First-principles data

With HSE06, we obtain for RbPdI2Br6 (P1) a calculated band-gap energy of 1.07 eV.
With r2SCAN+SOC, we obtain for kesterite CZTS (remark: The undoped crystal's own electrons and holes change the coefficient by 10 μV/K or more up to 10¹⁸ per cm³ at 600 K and up to 10¹⁹ at 900 K, and the second set's often at heavier doping and lower temperature too. Those values, of which some even have their sign reversed, hang on the gap, and on giving electrons and holes the same relaxation time. r2SCAN usually makes a gap too narrow. HSE06 gives these bands a gap of 1.32 eV) a Seebeck coefficient S (undoped, DOS scattering, 300 K) of -779 μV/K, a Seebeck coefficient S (undoped, DOS scattering, 600 K) of -373 μV/K and a Seebeck coefficient S (undoped, DOS scattering, 900 K) of -237 μV/K.
Calculations on Ir vacancy in In7GeIrO8 (F-43m) with r2SCAN with HSE06 band edges yield a transition level ε(2+/+) measured from the VBM of 0.11 eV, a transition level ε(2+/+) measured down from the CBM of 1.27 eV, a transition level ε(+/0) measured from the VBM of 1.38 eV and a transition level ε(+/0) measured down from the CBM of 0.01 eV.
With PBE0, we obtain for a vacancy on the silicon sublattice in β-silicon nitride (P63/m) (remark: v_Si(-4) may not be converged; v_Si can rearrange into a lower defect) a transition level ε(3-/4-) measured from the VBM of 3.77 eV.
Calculations on the (100) surface of La5CoAu2 (Pbam) (4.5 Å film) with r2SCAN yield a mean NN distance of 2.869 Å, a slab thickness between the outermost nuclei of 3.220 Å and a minimum atomic pair distance r_min of 2.718 Å.
Calculations on a fcc Pt(111)/monoclinic Ca3V2O8(201) junction with r2SCAN+rVV10 (remark: this method failed a lab check: work of separation) yield a work of separation per unit area of 1.15 J/m².
With r2SCAN+U, we obtain for MgFeV4O12 (P2/m) (remark: the magnetic order is undecided) a maximum local magnetic moment of 3.38 Bohr magnetons, a magnetic polarization J of 0.00 T and an energy of the lowest non-ferromagnetic order relative to the ferromagnetic state of 0.0 meV per magnetic atom.
Calculations on FeRh2Cu (P4/mmm) with r2SCAN yield a shortest Fe–Rh bond length of 2.57 Å and a shortest Rh–Cu bond length of 2.57 Å.
Calculations on Zr2Ir (I4/mcm) with r2SCAN yield a theoretical density of 10.19 g/cm³, a decomposition energy ΔE_d (compound minus competing phases) of 33 meV per atom, a crystal binding energy relative to isolated atoms of 6.90 eV/atom and a total density of states (TDOS) at E_F of 0.97 per eV per atom.
Calculations on BaMgC2N4 (R-3m) with LDA yield an average electron effective mass of 0.71 mₑ.
Calculations on aluminum niobate (Cm) with r2SCAN yield a ΔH_f of -2.94 eV/atom.
Calculations on mobile holes (h⁺) in Hf2TiPd4As4 (Pm) with HSE06+SOC yield a Seebeck coefficient at 900 K and a carrier concentration of 1e+18 cm⁻³ of 14 μV/K, a Seebeck coefficient at 900 K and a carrier concentration of 1e+19 cm⁻³ of 15 μV/K, a Seebeck coefficient at 900 K and a carrier concentration of 1e+20 cm⁻³ of 25 μV/K and a Seebeck coefficient at 900 K and a carrier concentration of 1e+21 cm⁻³ of 60 μV/K.
Calculations on AgIn4GaSe8 (P-42m) with r2SCAN+rVV10 yield a ΔH_f of -0.62 eV/atom.
Calculations on ZrSnO3 (R-3) with HSE06+D3 yield a total magnetic moment per atom of 0.00 μ_B/atom.
Calculations on Cr3RhB3 (Cmcm) with r2SCAN yield a Cr 3d orbital occupancy per atom of 5.0, a centre of gravity of the occupied Cr 3d states with respect to the Fermi energy of -2.41 eV, a Rh 4d orbital occupancy per atom of 8.1, a centre of gravity of the occupied Rh 4d states with respect to the Fermi energy of -3.78 eV, a B 2p orbital occupancy per atom of 2.6 and a centre of gravity of the occupied B 2p states with respect to the Fermi energy of -4.85 eV.
With vdW-DF3-opt2, we obtain for orthorhombic lanthanum rhodate a calculated smallest direct gap of 0.58 eV. Measurements on it find a band gap of 1.35 eV.
Calculations on Li6PO5Br (F-43m) with HSE06 yield a calculated band-gap energy of 7.10 eV.
With r2SCAN+rVV10, we obtain for AgCu2TeSe4 (I-42m) a V_zz(Ag) of -0.68 ×10²¹ V/m², an asymmetry parameter η of the Ag EFG tensor of 0.00, a V_zz(Cu) of -1.36 ×10²¹ V/m², an asymmetry parameter η of the Cu EFG tensor of 0.00, a Cu quadrupolar coupling magnitude of 7.23 MHz and a highest NQR transition frequency for Cu of 3.61 MHz.
Calculations on a fluorine atom occupying a sulfur lattice site in alpha-germanium monosulfide with HSE06 yield a transition level ε(+/-) measured from the VBM of 1.14 eV and a transition level ε(+/-) measured down from the CBM of 0.55 eV.
Calculations on Sr3SnGe5P6 (Cm) (on the lattice of Ca3SnGe5P6) with N12-SX (remark: doubtful: the gap is so narrow that the bands may be crossed or inverted) yield a calculated minimum direct band gap of 0.528 eV.
With r2SCAN+rVV10, we obtain for Ru(0001) on NiSi(111) (MnP structure) (remark: this method failed its lab check) an interface separation energy of 4.63 J/m², a W_adh (upper limit 2 × metal surface energy) of 4.63 J/m² and an angle of contact of 65 °.
Calculations on Cs2PbCrCl6 (I4/m) with r2SCAN+U+rVV10 yield a DOS effective mass m_d* of the conduction band of 8.1 mₑ, a N_C (300 K) of 5.7e+20 cm⁻³, a spacing of the two lowest conduction bands in the spin channel of the CBM of 1.30 eV, an effective mass (holes) of 3.2 mₑ, a density of states effective mass of holes of 3.0 mₑ and a N_V (300 K) of 1.3e+20 cm⁻³.
With r2SCAN, we obtain for LaCoAs (I41md) a N(E) within ~0.2 eV of E_F of 0.192 states/eV per atom, a spin polarization near E_F of -5.74 % and a maximum site-projected spin moment of 1.501 Bohr magnetons.
With HSE06, we obtain for ZnSiS3 (R-3) an elastic stiffness coefficient c13 of 3.77 GPa, an elastic stiffness coefficient c33 of 12.29 GPa, an elastic stiffness coefficient c44 of 2.44 GPa and a Voigt-Reuss-Hill Poisson ratio ν_VRH of 0.272.